First-principles data

* In$_4$Al$_2$B$_2$Sb$_3$As$_5$ [No. 5]: DFT-PBEsol cell volume 812.8 Å³, number of formula units Z 2, volume per atom 25.40 Å³
* Ta$_3$Nb$_2$VAsP$_5$ [No. 8]: MACE-MPA-0 (machine-learned potential) cell volume (24 atoms) 370.9 Å³
* AgV2F7 [C2/c]: PBE+U cell volume (40 atoms) 572.4 Å³
* tungsten(IV) oxide (WO$_2$) [No. 160]: r2SCAN+rVV10 cell volume (hexagonal axes, 9 atoms) 101.6 Å³
* RbFeV$_2$O$_7$ [No. 13]: PBE+U cell volume (Z = 2) 295.7 Å³, volume per atom 13.44 Å³
* copper dialuminide (CuAl$_2$) [No. 63]: r2SCAN+SOC cell volume 171.0 Å³, number of formula units Z 4, volume per atom 14.25 Å³
* LaGeGa [I-4m2]: DFT (LDA) cell volume 263.2 Å³, number of formula units Z 4
* TiTaAl$_6$ [No. 12]: DFT-PBEsol cell volume (16 atoms) 249.3 Å³
* HgPd2Se3 [P-3m1]: DFT-r2SCAN cell volume 254.3 Å³, number of formula units Z 2, volume per atom 21.19 Å³
* ZrSi$_2$S$_6$ [No. 14]: r2SCAN+D4 cell volume (72 atoms) 1675 Å³, volume per atom 23.26 Å³
* uranium diarsenide (UAs$_2$) [No. 129]: optB88-vdW cell volume 128.6 Å³, number of atoms in the cell 6, volume per atom 21.44 Å³
* GeBi$_2$Sb$_2$Se$_7$ [No. 156]: rVV10 cell volume (Z = 1) 338.0 Å³